First-principles data

Crystal	Space group	Theory	Remark	Result	experiment
trigonal Li$_2$MgSe$_2$O$_6$	P-3, trigonal	r2SCAN+rVV10	-	energy above hull 30 meV/atom; cohesive energy 4.25 eV/atom; density 3.49 g/cm³	-
monoclinic Cs$_3$GeCl$_6$	P2$_1$/c, monoclinic	r2SCAN+rVV10	-	energy above hull 108 meV/atom; cohesive energy 3.21 eV/atom; density 3.27 g/cm³	-
rhombohedral Mn$_2$S$_3$O$_{12}$	R-3, rhombohedral	r2SCAN+U	-	energy above hull 14 meV/atom; density 3.03 g/cm³	density = 3.24 g/cm³ (hexagonal)
triclinic C$_{12}$H$_7$F$_4$I$_2$NO	P-1, triclinic	r2SCAN+rVV10	-	energy above hull 422 meV/atom; cohesive energy 4.82 eV/atom; density 2.50 g/cm³; formation energy with spin-orbit coupling -0.260 eV/atom	-
triclinic C$_6$H$_6$ClO$_2$PSn	P-1, triclinic	r2SCAN+rVV10	-	energy above hull 126 meV/atom; cohesive energy 4.86 eV/atom; density 2.39 g/cm³; formation energy with spin-orbit coupling -0.489 eV/atom	-
orthorhombic TlBa$_2$Cu$_2$CmO$_7$	Pmm2, orthorhombic	r2SCAN+U	-	energy above hull 0.0 meV/atom; density 8.36 g/cm³; net moment 0.00 μB per formula unit; formation energy with spin-orbit coupling -2.063 eV/atom	-
triclinic C$_{11}$H$_{11}$ClN$_2$O$_6$S	P-1, triclinic	r2SCAN+rVV10	-	energy above hull 489 meV/atom; cohesive energy 4.60 eV/atom; density 1.79 g/cm³	-
rhombohedral strontium aluminum ruthenium oxide (Sr$_2$AlRuO$_6$)	R-3m, rhombohedral	r²SCAN	-	energy above hull 55 meV/atom; cohesive energy 5.61 eV/atom; density 5.51 g/cm³	-
orthorhombic NaFeSe$_2$O$_6$	Pnma, orthorhombic	r2SCAN+U	-	energy above hull 0.0 meV/atom; density 4.12 g/cm³	-
rhombohedral barium calcium bismuth bromide (BaCaBiBr)	R-3m, rhombohedral	r2SCAN+rVV10	-	energy above hull 24 meV/atom; cohesive energy 3.77 eV/atom; density 4.95 g/cm³; formation energy with spin-orbit coupling -1.638 eV/atom	-
BiPS4	Ibca	r2SCAN+rVV10	-	energy above hull 0.0 meV/atom; cohesive energy 3.45 eV/atom; density 4.27 g/cm³; formation energy with spin-orbit coupling -0.329 eV/atom	density = 4.18 g/cm³ (single crystal, directly measured density)
triclinic C$_{14}$H$_{13}$N$_3$OS	P-1, triclinic	r2SCAN+rVV10	-	energy above hull 191 meV/atom; cohesive energy 5.04 eV/atom; density 1.45 g/cm³	-
Tl3Bi2UTe6	C2/m	r2SCAN+rVV10	-	energy above hull 11 meV/atom; cohesive energy 3.27 eV/atom; density 7.97 g/cm³; formation energy with spin-orbit coupling -0.426 eV/atom	-
triclinic C$_{16}$H$_{12}$ClNO$_3$	P-1, triclinic	r2SCAN+rVV10	-	energy above hull 245 meV/atom; cohesive energy 5.22 eV/atom; density 1.54 g/cm³	-
NiGa2S4	C2	r²SCAN	-	energy above hull 54 meV/atom; cohesive energy 3.85 eV/atom; density 3.78 g/cm³	-
monoclinic sodium scandium technetium oxide (Na$_3$Sc$_2$TcO$_6$)	C2/m, monoclinic	r²SCAN	-	energy above hull 66 meV/atom; cohesive energy 5.46 eV/atom; density 4.29 g/cm³	-
InGa2Te3	C2/m	r2SCAN+rVV10	-	energy above hull 18 meV/atom; cohesive energy 3.11 eV/atom; density 5.48 g/cm³; formation energy with spin-orbit coupling -0.400 eV/atom	-
monoclinic scandium neptunium sulfide (Sc$_3$NpS$_6$)	P2$_1$/m, monoclinic	r²SCAN	-	energy above hull 15 meV/atom; cohesive energy 5.60 eV/atom; density 4.53 g/cm³; formation energy with spin-orbit coupling -2.163 eV/atom	-
C10Cl8	P21/c	r2SCAN+rVV10	-	energy above hull 128 meV/atom; cohesive energy 4.92 eV/atom; density 2.17 g/cm³	-
monoclinic lanthanum yttrium sulfide (LaYS$_3$)	P2$_1$/m, monoclinic	r2SCAN+rVV10	-	energy above hull 38 meV/atom; cohesive energy 6.02 eV/atom; density 4.31 g/cm³	-
Na2CuMnO4	P2/m	r2SCAN+U	-	energy above hull 42 meV/atom; density 4.31 g/cm³	-
Y2WO6	P212121	r²SCAN	-	energy above hull 25 meV/atom; cohesive energy 6.99 eV/atom; density 6.51 g/cm³; formation energy with spin-orbit coupling -3.290 eV/atom	Y2WO6 (P2/c): formation enthalpy = -2929 kJ/mol; Y2WO6 (P21/m): density = 6630 kg/m³
monoclinic C$_6$H$_6$ClN$_3$O$_2$	Pc, monoclinic	r2SCAN+rVV10	-	energy above hull 247 meV/atom; cohesive energy 4.84 eV/atom; density 1.75 g/cm³	-
orthorhombic lutetium yttrium sulfide (LuYS$_3$)	Cmcm, orthorhombic	r²SCAN	-	energy above hull 12 meV/atom; cohesive energy 5.82 eV/atom; density 5.44 g/cm³	-
orthorhombic VO$_2$F	Pnma, orthorhombic	r2SCAN+rVV10	-	energy above hull 8 meV/atom; cohesive energy 5.54 eV/atom; density 3.60 g/cm³	-
monoclinic ordered Cs$_{0.5}$Rb$_{1.5}$InI$_3$	C2/m, monoclinic	r2SCAN+rVV10	-	energy above hull 46 meV/atom; cohesive energy 2.72 eV/atom; density 4.02 g/cm³; formation energy with spin-orbit coupling -1.269 eV/atom	-
Pr5Ru2O12	C2/m	r²SCAN	4f levels left out	energy above hull 0.0 meV/atom; density 6.44 g/cm³; net moment without 4f moments 0.00 μB per formula unit	-
CsRbPaBr6	P-31c	r2SCAN+rVV10	-	energy above hull 66 meV/atom; cohesive energy 3.79 eV/atom; density 4.07 g/cm³; formation energy with spin-orbit coupling -1.860 eV/atom	-
Sr2PdIrO6	C2/m	r²SCAN	-	energy above hull 29 meV/atom; cohesive energy 4.94 eV/atom; density 7.00 g/cm³; formation energy with spin-orbit coupling -1.765 eV/atom	-
tetragonal magnesium zinc fluoride (MgZn$_2$F$_6$)	P4$_2$/mnm, tetragonal	r²SCAN	-	energy above hull 2 meV/atom; cohesive energy 4.11 eV/atom; density 4.39 g/cm³	-
tetragonal radium strontium titanium oxide (RaSr$_4$Ti$_5$O$_{15}$)	P4/mmm, tetragonal	r²SCAN	-	energy above hull 9 meV/atom; cohesive energy 6.40 eV/atom; density 5.75 g/cm³; formation energy with spin-orbit coupling -3.412 eV/atom	-
orthorhombic cesium thallium antimonide (Cs$_3$TlSb$_2$)	Ibam, orthorhombic	r2SCAN+rVV10	-	energy above hull 29 meV/atom; cohesive energy 2.22 eV/atom; density 5.01 g/cm³; formation energy with spin-orbit coupling -0.514 eV/atom	-